First-principles data

Task: estimate the r2SCAN result for Mn₁₂Si₅ in R32 (remark: doubtful; another spin order may be lower).
Answer: magnetic moment 19.32 μB/formula unit

Q: What does r²SCAN+U+rVV10 give for Sr₂FeO₃Br in I4mm?
A: The magnetic moment is 0.00 μB/formula unit.

Task: estimate the r2SCAN result for Tl3Cr2VSe6 in C2/m.
Answer: magnetic moment 8.13 μB/formula unit

Q: What does r2SCAN give for Ti₂MnCu in P4/mmm?
A: The magnetic moment is 0.00 μB/formula unit.

Task: estimate the AM05+U result for CrVO₃ in R3c (remark: other calculations of this phase find no net moment).
Answer: magnetic moment 1.0 μB/formula unit

Task: estimate the revPBE result for ilmenite-type SnMnO₃.
Answer: magnetic moment 0.00 μB/formula unit

Q: What does HSE06 give for CuOF in C2/m (remark: another spin order may be lower)?
A: The magnetic moment is 1.00 μB/formula unit.

Q: What does r²SCAN+rVV10 give for CdC6O2N10H8 in P21/c?
A: The magnetic moment is 0.00 μB/formula unit.

Q: What does r2SCAN give for ZrTi₂Mo₁₈Se₂₄ in P1̄?
A: The magnetic moment is 0.00 μB/formula unit.

Task: estimate the r2SCAN result for LiNi₂SbO₆ in R3.
Answer: magnetic moment 0.00 μB/formula unit

Task: estimate the vdW-DF-cx result for Cs₂AgYCl₆ in Fm3̄m.
Answer: magnetic moment 0.00 μB/formula unit

Task: estimate the PBEsol result for CaCu5-type LaCo₅ in P6/mmm.
Answer: magnetic moment 6.87 μB/formula unit